* Ru5Mg (space group P6_3/mcm): r2SCAN meta-GGA cell volume 167.4 Å³, number of atoms in the cell 12